## NiB2O4 (nickel metaborate) [I-42d]
r2SCAN+U results
energy above hull: 31 meV/atom
density: 3.79 g/cm³

## BaNiCo2Cl8 [P-3]
r2SCAN+U results
energy above hull: 60 meV/atom
density: 3.46 g/cm³

## Li3Co3FeO8 [C2/m]
r2SCAN+U results
energy above hull: 65 meV/atom
density: 4.93 g/cm³

## CeCBr [C2/m]
r2SCAN+rVV10 results
energy above hull: 13 meV/atom
cohesive energy: 5.77 eV/atom
density: 5.44 g/cm³

## γ-manganese tetraphosphide
r2SCAN meta-GGA results
energy above hull: 0.0 meV/atom
cohesive energy: 3.70 eV/atom
density: 4.10 g/cm³
measured: MnP4 (monoclinic 8-layer (8L), C2/c): density 4.082 g/cm³ (298 K, X-ray density)

## Ag2HgGeTeS3 [Cm]
r2SCAN+rVV10 results
energy above hull: 41 meV/atom
cohesive energy: 3.08 eV/atom
density: 6.06 g/cm³
formation energy with spin-orbit coupling: -0.219 eV/atom

## LiCoPtS4 [Imma]
r2SCAN meta-GGA results
energy above hull: 0.0 meV/atom
cohesive energy: 4.12 eV/atom
density: 5.38 g/cm³
formation energy with spin-orbit coupling: -0.725 eV/atom

## Ba5Bi5O13 [C2]
r2SCAN meta-GGA results
energy above hull: 57 meV/atom
cohesive energy: 4.56 eV/atom
density: 7.65 g/cm³
formation energy with spin-orbit coupling: -1.925 eV/atom

## CsTl2PuI6 [R3]
r2SCAN+U results
energy above hull: 24 meV/atom
density: 4.98 g/cm³

## NbV3(PO4)6 [P1]
r2SCAN+U results
energy above hull: 14 meV/atom
density: 3.03 g/cm³

## K2Y2US6 [C2/m]
r2SCAN+rVV10 results
energy above hull: 20 meV/atom
cohesive energy: 5.26 eV/atom
density: 3.70 g/cm³
formation energy with spin-orbit coupling: -2.075 eV/atom

## Ra2ZnF6 [I4/mmm]
r2SCAN meta-GGA results
energy above hull: 0.0 meV/atom
cohesive energy: 4.69 eV/atom
density: 7.29 g/cm³
formation energy with spin-orbit coupling: -3.609 eV/atom